{"formula": "Sr8MnGe", "sg": "P63/mmc", "case": "(0001) surface", "xc": "r2SCAN", "surface energy γ [J/m^2]": 0.3}
{"formula": "orthorhombic Pd4Ti3Si4", "sg": "Immm, no. 71", "xc": "r2SCAN", "total magnetic moment per atom [μ_B/atom]": 0.0}
{"formula": "monoclinic Ga4In2TeS3Se2", "sg": "Cm, no. 8", "xc": "rev-vdW-DF2", "conduction-band effective mass [m₀]": 0.21}
{"formula": "orthorhombic CdCa2O3", "sg": "Immm, no. 71", "xc": "r2SCAN", "formation enthalpy [eV/atom]": -2.6}